First-principles data

r2SCAN+rVV10 with HSE06 band edges gives $\mathrm{Mg_{Ga}}$ in monoclinic In$_2$GaF$_5$ (C2/c) (remark: further charges may be stable) a (-/0) charge transition level above the VBM of 1.03 eV and a (-/0) charge transition level below the CBM of 1.88 eV. r2SCAN with HSE06 band edges predicts that interstitial H in Cu2BeSiSe4 (I-42m) has a (-/+) charge transition level above the VBM of 0.54 eV and a (-/+) charge transition level below the CBM of 1.16 eV. HSE06 predicts that $\mathrm{Hf_{i}}$ in rutile hafnium oxide (remark: further charges may be stable) has a (0/+) charge transition level above the VBM of 4.78 eV, a (0/+) charge transition level below the CBM of 0.85 eV, a (3-/0) charge transition level above the VBM of 5.29 eV, a (3-/0) charge transition level below the CBM of 0.35 eV, a (4-/3-) charge transition level above the VBM of 5.29 eV and a (4-/3-) charge transition level below the CBM of 0.35 eV. HSE06 predicts that Br on Se's site in Sc2Se3 (Fddd) (site 16e at 0.37 0.12 0.12) (remark: further charges may be stable) has a (0/+) charge transition level above the VBM of 1.44 eV and a (0/+) charge transition level below the CBM of 0.02 eV. r2SCAN with HSE06 band edges gives $\mathrm{V_{O}}$ in monoclinic Sr$_8$PtSi$_2$O$_{14}$ (C2) (4c (0.04, 0.5, 0.76)) (remark: further charges may be stable) a (0/+) charge transition level above the VBM of 1.09 eV and a (0/+) charge transition level below the CBM of 2.94 eV. HSE06 predicts that $\mathrm{Te_{Cd}}$ in orthorhombic HgCd$_2$Te$_3$ (Cmc2$_1$) has a (+/2+) charge transition level above the VBM of 0.15 eV, a (+/2+) charge transition level below the CBM of 0.91 eV, a (0/+) charge transition level above the VBM of 0.27 eV and a (0/+) charge transition level below the CBM of 0.79 eV. HSE06 gives $\mathrm{V_{Mg}}$ in chalcopyrite MgSnAs$_2$ (I-42d) (remark: further charges may be stable) a (2-/-) charge transition level above the VBM of 0.64 eV and a (2-/-) charge transition level below the CBM of 0.66 eV. DD-RSH-CAM predicts that $\mathrm{H_{i}}$ in monoclinic magnesium germanium nitride (MgGeN$_2$) (Cm) has a (-/+) charge transition level above the VBM of 3.01 eV and a (-/+) charge transition level below the CBM of 0.38 eV. HSE06 predicts that $\mathrm{Li_{Be}}$ in monoclinic Be$_2$Si$_2$AsP$_3$ (C2) has a (-/0) charge transition level above the VBM of 0.06 eV and a (-/0) charge transition level below the CBM of 1.62 eV. HSE06 gives $\mathrm{N_{O}}$ in scheelite-type zirconium silicate a (2+/3+) charge transition level above the VBM of 0.95 eV, a (2+/3+) charge transition level below the CBM of 5.03 eV, a (+/2+) charge transition level above the VBM of 1.20 eV, a (+/2+) charge transition level below the CBM of 4.78 eV, a (0/+) charge transition level above the VBM of 1.53 eV and a (0/+) charge transition level below the CBM of 4.45 eV. r2SCAN with HSE06 band edges gives $\mathrm{Cu_{Be}}$ in tetragonal BeCN$_2$ (I-42d) a (0/+) charge transition level above the VBM of 0.68 eV, a (0/+) charge transition level below the CBM of 5.12 eV, a (-/0) charge transition level above the VBM of 2.28 eV and a (-/0) charge transition level below the CBM of 3.52 eV. HSE06 gives $\mathrm{Zr_{Ba}}$ in tetragonal barium zirconate (BaZrO$_3$) (I4/mcm) (remark: further charges may be stable) a (+/2+) charge transition level above the VBM of 3.99 eV and a (+/2+) charge transition level below the CBM of 0.71 eV.